compound & space group & functional & enthalpy of formation [eV per atom] & measured \\
\hline
plutonium trichloride (PuCl$_{3}$) & P6$_{3}$/mmc, #194 & SevenNet-l3i5 (machine-learned potential) & -1.84 & PuCl3 (P63/m): formation enthalpy -229.8 kcal/mol (298 K) \\
LaNbSi & P4/nmm & GGA-PBEsol & -0.57 & - \\
CaFeZrNbO$_{7}$ & Cc, #9 & r2SCAN+U & -3.06 & - \\
Sr$_{3}$Zn$_{2}$In$_{3}$ & Cmcm, #63 & r2SCAN meta-GGA & -0.46 & - \\